Calculated properties

r2SCAN+rVV10 predicts that Fm-3m Rh(110) on I-42d CuAlS2(110) has a shortest distance across of 2.22 Å and an interface dipole of -0.37 eV.

r2SCAN+rVV10 shifted to the HSE06 gap predicts that Ba3In2P4 (#15) has a calculated onset above band gap of 0.27 eV, an onset of direct absorption at 10 per μm of 2.36 eV, a direct absorption at 589 nm of 1.2 per μm and an efficiency of an ideal solar cell 0.5 μm thick by direct absorption of 21.0 %.

r2SCAN+rVV10 gives amorphous Ge30Te28Se42 (at.%) (remark: a learned potential made the glass; this method failed its lab check; its conductivities tend to be low) a Allen-Feldman thermal conductivity (100 K) of 0.120 W/(m K), a Allen-Feldman thermal conductivity (150 K) of 0.126 W/(m K), a Allen-Feldman thermal conductivity (200 K) of 0.128 W/(m K), a Allen-Feldman thermal conductivity (250 K) of 0.130 W/(m K), a Allen-Feldman thermal conductivity (400 K) of 0.131 W/(m K) and a Allen-Feldman thermal conductivity (500 K) of 0.132 W/(m K).

r2SCAN+rVV10 gives RbKSiOSeS (#2) an electron density of states mass of 0.39 m_e, an effective density of conduction states at 300 K of 6.2e+18 per cm³, a distance to the next conduction band of 0.67 eV, a hole mass of 3.1 m_e, a hole density of states mass of 5.5 m_e and an effective density of valence states at 300 K of 3.3e+20 per cm³.

DFT-r2SCAN gives RuAu5Zn6 (#65) a plasma frequency of 5.33 eV, a rms Fermi velocity of 6.88 ×10⁵ m/s, a resistivity times mean free path of 13.4 ×10⁻¹⁶ Ω m², a lowest plasma frequency of 4.26 eV, a highest plasma frequency of 6.42 eV and a resistivity times mean free path along best axis of 9.88 ×10⁻¹⁶ Ω m².

r2SCAN+rVV10 gives TlLaSiS4 (P21) an energy of formation of -1.4 eV per atom.

HSEsol gives Mn2Zr2CSi2 (#139) (remark: doubtful) a volume of 15 Å³ per atom.

DFT-r2SCAN gives YRh4Ga6 (#187) a bulk modulus of 148 GPa.